First-principles data

With r²SCAN, we obtain for La2IrPt3Sb4 [P-4m2, #115] an energy above the ground-state hull of 85 meV/atom, a cohesive energy per atom of 5.11 eV per atom, a density of states at the Fermi energy of 0.38 per eV per atom, an unrenormalized Sommerfeld coefficient γ0 of 9.0 mJ/(mol K²), a volumetric mass density of 11.23 g/cm3 and a formation energy per atom including spin-orbit coupling of -0.861 eV per atom.